compound, space group, theory, remark, result
trigonal CuPbF6, "P-3, no. 147", DFT-PBEsol, doubtful, volume of the conventional unit cell 350.2 Å³; number of atoms in the cell 24
rhombohedral TlAgBi2SnSe5, "R3m, no. 160", r2SCAN+rVV10, -, "unit cell volume (hexagonal axes, Z = 3) 808.8 Å³"